DFT results

When a Pb dopant on a Ta site in monoclinic lanthanum orthotantalate (P2₁/c) (doped with 25% lead) is calculated with r²SCAN+rVV10, the computed max. energy gap near E_F is 2.385 eV and the computed HOMO-LUMO energy gap ΔE_HL is 0.381 eV.
We ran DFT-r2SCAN on the (010) surface of ordered Zr₀.₅Ti₀.₅O₂ (P2/c) (terminated by 2 O, with Zr beneath) and found that its displacement of surface oxygen atoms away from the middle of the slab is -0.01 angstrom.
When Y₂Zn₅Si (Cmcm) is calculated with DFT-r2SCAN, the 450 nm reflectance is 50 %, the 550 nm reflectance is 50 %, the 633 nm reflectance is 56 % and the 650 nm reflectance is 56 %.
When InAl₂F₉ (P321) is calculated with DFT-r2SCAN, the C11 is 62.1 GPa, the C12 is -30.9 GPa, the C13 is 31.4 GPa, the C33 is 173 GPa, the C44 is 69.8 GPa and the C14 is -27.1 GPa.
When LiPt (P-6m2) is calculated with DFT-r2SCAN, the mean Bader charge on lithium atoms is 0.86 e and the mean Bader charge on platinum atoms is -0.86 e.
When bcc W(100)/rock-salt MgO(100) is calculated with r²SCAN+rVV10, the shortest interfacial contact distance is 2.36 angstrom and the interface dipole barrier is 2.52 eV.
When TlUWO₆ (Imma) is calculated with r²SCAN+U, the magnetic moment per atom is 0.00 μB per atom.
We ran DFT-r2SCAN on YRuSi₂ (Pnma) and found that its imaginary part of the interband dielectric function at 0.5 eV is 54, its imaginary part of the interband dielectric function at 0.75 eV is 48, its imaginary part of the interband dielectric function at 1 eV is 37, its imaginary part of the interband dielectric function at 1.25 eV is 33, its imaginary part of the interband dielectric function at 1.5 eV is 25 and its imaginary part of the interband dielectric function at 2 eV is 16.
When Ca₂CuGe₃ (Fmmm) is calculated with DFT-r2SCAN, the imaginary part of the interband dielectric function at 3 eV is 14 and the imaginary part of the interband dielectric function at 5 eV is 6.9.
When InGaTe2 (R3m) (temperature: 600, bands: hse06, carriers: electrons, doping: 19) is calculated with strained cells' levels (r²SCAN, without spin-orbit coupling), the deformation potential Ξ of the conduction band is 2.5 eV.
When conduction electrons in ScAuGe (P6₃mc) is calculated with r²SCAN with spin–orbit coupling (remark: The undoped crystal's own electrons and holes change the coefficient by 10 μV/K or more up to 10²¹ per cm³ at 300 K, up to 10²¹ at 600 K and up to 10²¹ at 900 K, and the second set's often at heavier doping and lower temperature too. Those values, of which some even have their sign reversed, hang on the overlap, and on giving electrons and holes the same relaxation time. r2SCAN can close a real gap. HSE06 gives these bands no gap), the Seebeck coefficient S at T = 900 K and doping concentration 1e+18 cm⁻³ is 13 μV K⁻¹, the Seebeck coefficient S at T = 900 K and doping concentration 1e+19 cm⁻³ is 12 μV K⁻¹, the Seebeck coefficient S at T = 900 K and doping concentration 1e+20 cm⁻³ is 7 μV K⁻¹ and the Seebeck coefficient S at T = 900 K and doping concentration 1e+21 cm⁻³ is -34 μV K⁻¹.
When ZnZrCl6 (P-31c) is calculated with r²SCAN+rVV10, the volume is 24.8 Å3/atom.